Compound  Symmetry  Functional  Result
Fe5Al4  I4/mmm  r²SCAN  cell volume (18 atoms) 232.7 Å³
ordered Hg0.5Cd0.5S  #8  PET-OMat-S (machine-learned potential)  unit cell volume (16 atoms) 424.9 Å³
Cs5U2S4AtCl8  #71  r2SCAN+rVV10  unit cell volume (Z = 2) 1359 Å³
MgPbO2  #129  PET-OMAD-S (machine-learned potential)  unit cell volume 142.6 Å³; number of formula units Z 2
Ag2CdGeSe3S  #8  PET-MAD-S 1.6+D3(BJ) (machine-learned potential)  unit cell volume (Z = 2) 399.4 Å³
NaSrAuHgAs2  #51  GGA-PBEsol  unit cell volume (Z = 2) 293.0 Å³; volume per atom 24.42 Å³
InP  #187  GGA-PBEsol  volume of the unit cell 42.04 Å³; number of formula units Z 1
CuC8  #47  r2SCAN+rVV10  unit cell volume 81.54 Å³; number of atoms in the cell 9
MoSSe  #187  PBE+D3(BJ)  volume of the unit cell 110.5 Å³; number of atoms in the cell 6
Sc4MgZnO8  #216  LDA  cell volume V 637.4 Å³; number of atoms in the cell 56
orthorhombic CuGeO3  Pmma  r2SCAN+U+rVV10  conventional cell volume 116.4 Å³; number of atoms in the cell 10
LiAgIn2S4  #82  r2SCANh  cell volume 378.2 Å³; number of atoms in the cell 16; volume per atom 23.64 Å³
Pb4SnS5  Immm  r²SCAN  volume of the conventional unit cell (20 atoms) 525.2 Å³; volume per atom 26.26 Å³
Ru4Al  I4/m  GGA-PBEsol  cell volume (Z = 2) 134.9 Å³; volume per atom 13.49 Å³
Cr2WVN4  #156  MACE-MPA-0 (machine-learned potential)  cell volume 143.1 Å³; number of formula units Z 2; volume per atom 8.941 Å³
Hf3TaC2N2  #123  PET-OMat-S (machine-learned potential)  volume of the unit cell (8 atoms) 94.22 Å³; volume per atom 11.78 Å³
CsLiHg2Br6  #140  r2SCAN+rVV10  cell volume V 1500 Å³; number of formula units Z 4
α-Ti  #194  PET-OMat-S (machine-learned potential)  unit cell volume 34.65 Å³; number of atoms in the cell 2
Hf2AlC  #166  HSE06  unit cell volume (hexagonal axes) 199.2 Å³; number of atoms in the cell 12; volume per atom 16.60 Å³
PtZr4C2Cl3  C2/m  r²SCAN  unit cell volume (40 atoms) 726.8 Å³
La2S2Se  #71  r²SCAN  volume of the conventional unit cell (Z = 2) 333.2 Å³; volume per atom 33.32 Å³
IrCo5  #189  r²SCAN  unit-cell volume (Z = 1) 68.50 Å³; volume per atom 11.42 Å³
RbNb5O13  #13  r²SCAN  cell volume V 523.3 Å³; number of atoms in the cell 38; volume per atom 13.77 Å³
ordered In0.75Al0.25N  #156  GGA-PBEsol  unit-cell volume (8 atoms) 113.1 Å³
3C-GaP  -  r²SCAN  unit cell volume 162.0 Å³; number of atoms in the cell 8
Ba4Mn2Ti2O11  P42/mmc  r²SCAN  cell volume (38 atoms) 506.5 Å³
GeSiN2O  #9  MACE-MPA-0+D3(BJ) (machine-learned potential)  volume of the unit cell 257.4 Å³; number of formula units Z 4
Mn6WO12  #148  r²SCAN  conventional cell volume (hexagonal axes) 586.5 Å³; number of formula units Z 3
Ca6HfO8  Fm-3m  r²SCAN  unit cell volume 865.2 Å³; number of formula units Z 4
SnB2TiS6  #148  r²SCAN  unit cell volume (hexagonal axes) 604.5 Å³; number of formula units Z 3
CsKAl2Pb2  #99  AM05  unit cell volume 210.4 Å³; number of formula units Z 1; volume per atom 35.06 Å³
NaAuF6  #148  HSE06  unit cell volume (hexagonal axes) 385.9 Å³; number of formula units Z 3; volume per atom 16.08 Å³